Computed values

With r2SCAN+rVV10 with HSE06 band edges, we obtain for R-3m CaCN2(11-20) on R-3m YOF(0001) a ΔEv (CaCN2 relative to YOF) of 1.84 eV and a ΔEc (CaCN2 relative to YOF) of 0.04 eV.